Computed values

With r2SCAN+rVV10, we obtain for a (1 0 1) slab of tetragonal Cs3ReO4 (I-42m) (remark: may be polar) a surface energy per unit area of 0.47 J/m2.
With r²SCAN, we obtain for a (0 1 0) slab of orthorhombic Li5NBr2 (Immm) (film thickness 9.0 Å) (remark: doubtful: it includes the strain energy of another functional's geometry) a surface energy per unit area of 0.43 J/m2.